* AlNbF8 in Amm2, No. 38: rev-vdW-DF2 (remark: doubtful) me* 8.54 mₑ
* double perovskite Ca2CrSbO6: r2SCAN+U me* 1.20 mₑ
* CsPbCuF6 in Imma, No. 74: r²SCAN me* 5.10 mₑ
* lead hafnium oxide (PbHfO3) in Pbam, No. 55: r²SCAN me* 0.37 mₑ
* Li2MgI4 in C2/m: PBEsol (remark: doubtful) me* 0.56 mₑ
* Ge2P2Te5 in P-3m1, No. 164: r2SCAN+rVV10 (remark: doubtful: the gap is so narrow that the bands may be inverted) me* 0.05 mₑ
* beta-triniobium octachloride in R-3m, No. 166: r2SCAN+rVV10 me* 7.30 mₑ
* Na6TiCl8 in R-3m, No. 166: r2SCAN+U me* 13.00 mₑ
* Na3FeIn2O6 in C2/m: r2SCAN+U me* 1.10 mₑ
* Cs2KMn3F12 in C2/c, No. 15: r2SCAN+U me* 16.00 mₑ
* Ba3Si2 in P43212: r²SCAN me* 2.10 mₑ
* Fe2SnBr6Cl2 in P-3: r2SCAN+U+rVV10 me* 8.50 mₑ
* LiTaIrAl in F-43m, No. 216: LDA (VWN) me* 0.32 mₑ
* HfVF6 in Fm-3m, No. 225: r2SCAN+U me* 1.30 mₑ
* TaVCo2Ge2 in Pm, No. 6: r²SCAN me* 0.56 mₑ
* C6H16Al2Cl4N2 in P-1, No. 2, at 1.5 GPa: rVV10 me* 0.92 mₑ
* Cs2Pt3S4 in Fmmm, No. 69: r2SCAN+rVV10 me* 1.30 mₑ
* Cr2Am(P2O7)2 in P-1, No. 2: r2SCAN+U me* 11.00 mₑ
* MgGa2GeO6 in C2/c, No. 15: r²SCAN me* 0.36 mₑ
* KTlMgF4 in I4mm, No. 107: r²SCAN me* 0.61 mₑ
* La2HCl3 in C2/m, No. 12: r2SCAN+rVV10 me* 2.00 mₑ
* ordered Ba0.5Ca0.5Te in R-3m, No. 166: r2SCAN+rVV10 me* 0.38 mₑ
* Cs2CaV2O7 in P21/c: r²SCAN me* 19.00 mₑ
* TlPaO3 in Pm-3m, No. 221: HSE06 with spin-orbit coupling where it matters, over all directions me* 1.37 mₑ
* CaAgTeBr in R-3m, No. 166: r2SCAN+rVV10 me* 0.32 mₑ
* strontium zinc niobate (Sr3ZnNb2O9) in P-3m1, No. 164: r²SCAN me* 0.97 mₑ
* CdPa2NpO8 in I-4m2, No. 119: r²SCAN me* 8.30 mₑ
* thallic phosphate (TlPO4) in Cmcm, No. 63: r²SCAN me* 0.34 mₑ
* alpha-osmium tetraphosphide: r²SCAN me* 0.56 mₑ
* ordered Cd0.5Hg0.25Zn0.25S in P1, No. 1: WC me* 0.11 mₑ
* Na3LaY2Te6 in C2/m, No. 12: r2SCAN+rVV10 me* 0.50 mₑ
* ordered PtS1.5Se0.5 in C2/m, No. 12, two-dimensional structure, number of layers: 2: r2SCAN+D3(BJ) me* 0.51 mₑ